DFT results

compound, symmetry, theory, result
In3TaS4, I-43m, r2SCAN+rVV10, unit cell volume (Z = 2) 431.0 Å³
LuScAl2O6, P4/mmm, SevenNet-0 (machine-learned potential), unit cell volume (Z = 1) 98.59 Å³